Simulation summary

| formula | method | remark | κ_min (Cahill-Pohl, 300 K) [W/mK] | high-temperature limit of the Cahill-Pohl minimum thermal conductivity [W/mK] | longitudinal acoustic velocity [km s⁻¹] | transverse sound speed cT [km s⁻¹] |
|---|---|---|---|---|---|---|
| amorphous Si91Y9 oxynitride with 17% N | r²SCAN+rVV10 | a learned potential made the glass | 1.1 | 1.4 | 6.46 | 3.83 |